r2SCAN gives Ag6CuS4 (space group No. 5) a unit-cell volume of 412.3 Å³, a number of atoms in the cell of 22 and a volume per atom of 18.74 Å³.
PBEsol gives Mg2BeZn2Te5 (space group No. 119) a unit-cell volume of 574.5 Å³, a number of atoms in the cell of 20 and a volume per atom of 28.73 Å³.
PET-OMat-S (machine-learned potential) predicts that Ge5Sn3 (space group P3m1) has a unit-cell volume of 228.3 Å³ and a number of formula units Z of 1.
HSE06 gives Sc6Co3In2Ga (space group No. 65) (remark: doubtful) a unit-cell volume (Z = 2) of 455.3 Å³.
r2SCAN gives Hf2WCN2 (space group No. 156) a unit-cell volume (Z = 1) of 68.48 Å³.
PBEsol gives MgGa2 (space group Imma) a unit-cell volume of 219.8 Å³ and a number of formula units Z of 4.
HSE06 gives Heusler Pd2HfAl (space group Fm-3m) a unit-cell volume (16 atoms) of 260.3 Å³ and a volume per atom of 16.27 Å³.
r2SCAN gives RaSr2O3 (space group No. 164) a unit-cell volume (Z = 1) of 114.8 Å³ and a volume per atom of 19.13 Å³.
SevenNet-l3i5 (machine-learned potential) gives zinc tin nitride (space group No. 46) a unit-cell volume (16 atoms) of 278.0 Å³ and a volume per atom of 17.37 Å³.
r2SCAN predicts that Zr3Pd15Si2 (space group No. 123) has a unit-cell volume (20 atoms) of 321.8 Å³.
r²SCAN+rVV10 predicts that SrGe2I6 (space group C2/m) has a unit-cell volume (Z = 2) of 706.1 Å³ and a volume per atom of 39.23 Å³.
PBEsol gives Mg2ScMoO6 (space group No. 12) a unit-cell volume (Z = 2) of 218.5 Å³.
r²SCAN+D3(BJ) gives Ca2AlTaO6 (space group No. 225) a unit-cell volume (40 atoms) of 447.0 Å³.
PBE+D3 gives Si5C3 (space group No. 215) a unit-cell volume (8 atoms) of 100.5 Å³ and a volume per atom of 12.56 Å³.
PBE gives Cu2TeS3 (space group Cc) a unit-cell volume of 496.8 Å³ and a number of atoms in the cell of 24.
LDA predicts that Sn2Ge2Se3Te (space group No. 123) has a unit-cell volume of 196.8 Å³ and a number of formula units Z of 1.
PBE+D3(BJ) predicts that Re2WTaTe8 (space group No. 6) has a unit-cell volume of 293.6 Å³ and a number of atoms in the cell of 12.
r2SCAN predicts that rubidium tetrafluoroborate (space group No. 85) has a unit-cell volume (12 atoms) of 172.3 Å³ and a volume per atom of 14.36 Å³.
r²SCAN+rVV10 predicts that InNbRuS5 (space group No. 1) has a unit-cell volume of 1399 Å³ and a number of formula units Z of 9.
Stillinger-Weber (force field) gives Zn3CdS3Se (space group No. 38) a unit-cell volume of 349.0 Å³, a number of formula units Z of 2 and a volume per atom of 21.81 Å³.
r2SCAN predicts that Na2AuH5 (space group No. 107) has a unit-cell volume of 198.6 Å³, a number of atoms in the cell of 16 and a volume per atom of 12.41 Å³.
r2SCAN predicts that skutterudite NdRu4Sb12 has a unit-cell volume of 812.3 Å³ and a number of formula units Z of 2.
PET-OMAD-S (machine-learned potential) gives WMo15 (space group Pm-3m) a unit-cell volume of 245.7 Å³ and a number of formula units Z of 1.
r²SCAN+rVV10 predicts that diindium tritelluride (space group No. 44) has a unit-cell volume of 360.3 Å³, a number of formula units Z of 2 and a volume per atom of 36.03 Å³.
PET-MAD-S 1.6 (machine-learned potential) predicts that Pt3Te2Se (space group No. 155) has a unit-cell volume (hexagonal axes, Z = 6) of 759.3 Å³.
PET-OMat-S (machine-learned potential) gives antifluorite magnesium germanide (space group No. 225) a unit-cell volume of 263.5 Å³ and a number of formula units Z of 4.
r2SCAN predicts that PdSiTe (space group P213) has a unit-cell volume of 240.8 Å³ and a number of formula units Z of 4.
r2SCAN predicts that ZnInGaTeS3 (space group No. 1) has a unit-cell volume of 174.9 Å³ and a number of atoms in the cell of 7.
EAM (force field) predicts that Fe4CuAl5 (space group No. 123) has a unit-cell volume of 135.7 Å³ and a number of atoms in the cell of 10.
r2SCAN predicts that Nb2NiGe (space group No. 11) has a unit-cell volume of 124.2 Å³ and a number of atoms in the cell of 8.
r²SCAN+rVV10 predicts that FrMoO3F (space group P41) has a unit-cell volume of 409.2 Å³ and a number of atoms in the cell of 24.
PBEsol predicts that Nb4C3 (space group R3m) has a unit-cell volume (hexagonal axes, 21 atoms) of 256.8 Å³.